crystal, space group, case, functional, remark, result
monoclinic Co6FeHf2, C2/m, "(010) biaxial strain, ε = +1%", PBEsol+DMFT, -, maximum dynamically screened moment of a d shell in the paramagnetic state 1.166 Bohr magnetons; instantaneous d-shell moment (maximum over sites) 2.038 Bohr magnetons; ratio of the quasiparticle effective mass to the band mass 1.954
CuAsSe, P-3m1, -, r2SCAN meta-GGA, -, theoretical energy gap 0.00 eV
monoclinic SnGa2Ca4N6, C2/m, -, r2SCAN meta-GGA, -, theoretical energy gap 1.25 eV
orthorhombic AgMg2Y, Cmcm, -, r2SCAN meta-GGA, -, Mg–Ag nearest-neighbor distance 2.78 Å; Y–Ag nearest-neighbor distance 3.02 Å
monoclinic TiInZnF6, C2/c, -, r2SCAN+U, -, convex hull distance ΔE_hull 56 meV atom⁻¹; calculated density 3.81 g/cm^3
P6_3/mcm Ti5Si3(10-10) on top of C2/c BiVO4(010), -, -, r2SCAN+rVV10 with HSE06 band edges, this method failed a lab check: a barrier's change between two metals on one substrate, p-type barrier height 2.82 eV
tetragonal InNb8, I4/mmm, -, r2SCAN meta-GGA, -, plasma frequency 4.5 eV; ⟨v_F²⟩^(1/2) 0.38 ×10⁶ m/s; density of states at the Fermi level for both spins 1.01 per eV per atom; electron-phonon coupling strength 1.00; electron–phonon transport coupling constant λ_tr 0.95; phonon energy at 50% of the integrated transport EPC strength λ_tr 15 meV
orthorhombic RePb2O4, Pbam, -, r2SCAN meta-GGA, -, calculated density 9.76 g/cm^3; energy above the convex hull of competing phases 22 meV atom⁻¹; cohesive energy 4.90 eV atom⁻¹
"CaHf0.75Sn0.25O3/LaScO3 interface, coherently strained to (001)-oriented CaHf0.75Sn0.25O3", -, -, a dielectric-dependent hybrid + SOC, -, valence-band edge of the first layer above that of the second layer -0.629 eV; theoretical E_g(first layer) 6.655 eV; theoretical E_g(second layer) 6.204 eV
TiV6Cr2, C2/m, -, r2SCAN + SOC, -, Ti orbital moment for magnetization along the b axis -0.001 Bohr magnetons; Cr orbital moment for magnetization along the b axis -0.005 Bohr magnetons; μ_orb of Ti (spins ∥ [203]) -0.003 Bohr magnetons; μ_orb of Cr (spins ∥ [203]) -0.005 Bohr magnetons
Ba2Ag2AsP, P-6m2, at 600 K, r2SCAN+rVV10, -, ω at 50% κ_ph accumulation (100 nm grains) 54 cm⁻¹; ω at 90% κ_ph accumulation (100 nm grains) 98 cm⁻¹
amorphous Hf0.43Ta0.3Lu0.27O2.015, -, -, r2SCAN+rVV10, a learned potential made the glass, minimum thermal conductivity κ_min at 300 K from the Cahill model 0.84 W/m-K; high-T Cahill-Watson-Pohl minimum thermal conductivity 0.92 W/m-K; longitudinal acoustic (LA) sound velocity v_LA 4.40 km s⁻¹; transverse sound velocity 2.33 km s⁻¹